At the r2SCAN+rVV10 level, Ba2TiSeS3 in Immm shows a states at the Fermi level per eV per atom of its element (Ba 5d) of 0.006, a states at the Fermi level per eV per atom of its element (Ti 3d) of 0.040, a states at the Fermi level per eV per atom of its element (Se 4p) of 0.096 and a states at the Fermi level per eV per atom of its element (S 3p) of 0.029.
According to r²SCAN, Hf2Zr4C3Sb3 in C2/c, No. 15 has a states at the Fermi level per eV per atom of its element (Hf 5d) of 0.49, a states at the Fermi level per eV per atom of its element (Zr 4d) of 0.57, a states at the Fermi level per eV per atom of its element (C 2p) of 0.094, a states at the Fermi level per eV per atom of its element (Sb 5s) of 0.023 and a states at the Fermi level per eV per atom of its element (Sb 5p) of 0.56.